amorphous Hf67Si14Ba13Al6 oxide / r²SCAN+rVV10 (remark: a learned potential made the glass; this method failed its lab check; its conductivities tend to be low) / Allen-Feldman thermal conductivity (600 K) 0.774 W/(m K)
CaMg₂NpO₆ in R3, rhombohedral / DFT-HSE06 / computed least direct gap 4.18 eV
CsLaSiO₄ in P2₁/m, monoclinic / DFT-r2SCAN / electron mass (along b) 0.62 m_e / electron mass (at 5° from a) 0.74 m_e / electron mass (at 5° from the normal to the ab plane) 0.92 m_e
Bi₂₄V₂O₄₁ in P222, orthorhombic / DFT-r2SCAN / elastic constant (C11) 108 GPa / elastic constant (C12) 32.8 GPa / elastic constant (C13) 26.8 GPa / elastic constant (C22) 123 GPa / elastic constant (C23) 26.0 GPa / elastic constant (C33) 107 GPa
Zr(SO₄)₂ in Pnma, orthorhombic, hole-type charge carriers / HSE06 with spin–orbit coupling (remark: The holes are so heavy that they may hop rather than move in bands, which the calculation assumes) / Seebeck coefficient at 600 K (doping 1e+18 per cm³) 828 μV/K / Seebeck coefficient at 600 K (doping 1e+19 per cm³) 630 μV/K / Seebeck coefficient at 600 K (doping 1e+20 per cm³) 432 μV/K / Seebeck coefficient at 600 K (doping 1e+21 per cm³) 235 μV/K
AgIn₂SbTe₂ in I4̄m2, tetragonal / r²SCAN+rVV10 / field gradient Vzz (Sb) 1.03 ×10²¹ V/m² / field gradient's asymmetry (Sb) 0.00 / quadrupole coupling size (Sb) 13.5 MHz / highest NQR line (Sb) 4.05 MHz / field gradient Vzz (Te) -28.4 ×10²¹ V/m² / field gradient's asymmetry (Te) 0.69
Nb₅B₆ in Cmmm, orthorhombic, +1% biaxial strain in the (001) plane, other dimensions held / DFT-r2SCAN / density of states within about 0.4 eV of the Fermi level 0.279 states/eV per atom / energy relative to the unstrained cell 4.428 meV/atom / mean in-plane stress, positive in tension 6.561 GPa
SrMgCu2Ge2 in P-3m1 / DFT-PBEsol / lowest optical phonon at the zone centre (negative if imaginary) 81.56 cm⁻¹ / resistivity from phonons at 300 K (in the basal plane) 15.76 μΩ cm / resistivity from phonons at 300 K (along c) 25.84 μΩ cm / electron-phonon coupling constant λ 0.353 / electrons' mean free path at 300 K 8.777 nm
YIr₃B₂ in P6/mmm, hexagonal, (101̄1) surface, top layer B, then YIr₂ / DFT-r2SCAN / work function 3.98 eV
K₃La₂YO₆ in C2/m, monoclinic / r²SCAN shifted to the HSE06 gap / onset of direct absorption at 1 per μm 5.34 eV / computed onset above band gap 0.10 eV / onset of direct absorption at 10 per μm 5.75 eV / direct absorption at 589 nm 0.00 per μm / efficiency of an ideal solar cell 0.5 μm thick by direct absorption 0.0 %
C₂₆H₃₄N₄ in P1̄, triclinic, at 1 GPa / r²SCAN+rVV10 / mean electron effective mass 2.15 m_e
TiNb4S8 in P63/mmc / DFT-HSE06 / sizes of the largest moments within atomic spheres (Ti) 0.75 μB
AgZn₂AlS₃O in Cm, monoclinic / DFT (LDA) / energy of mixing from AgZn2AlS4 and AgZn2AlO4 in the I-42m structure 38.48 meV/atom
AgPt2Se3 in P-3m1, holes / r²SCAN with spin–orbit coupling (remark: The undoped crystal's own electrons and holes change the coefficient by 10 μV/K or more up to 10¹⁹ per cm³ at 300 K, up to 10²⁰ at 600 K and up to 10²¹ at 900 K, and the second set's often at heavier doping and lower temperature too. Those values, of which some even have their sign reversed, hang on the gap, and on giving electrons and holes the same relaxation time. r2SCAN usually makes a gap too narrow. HSE06 gives these bands a gap of 0.55 eV) / Seebeck coefficient at 900 K (doping 1e+18 per cm³) -194 μV/K / Seebeck coefficient at 900 K (doping 1e+19 per cm³) -190 μV/K / Seebeck coefficient at 900 K (doping 1e+20 per cm³) -119 μV/K / Seebeck coefficient at 900 K (doping 1e+21 per cm³) 154 μV/K
Ba2LaAg5S6 in C2/m, Ba on La's site / DFT-HSE06 / transition level above valence band (0/-1) 0.06 eV / transition level below conduction band (0/-1) 2.19 eV
PrB₂O₄Cl in P1̄, triclinic / DFT-r2SCAN / electron Frohlich coupling 5.33 / electron polaron binding 292 meV / hole Frohlich coupling 7.82 / mean longitudinal polar phonon 50 meV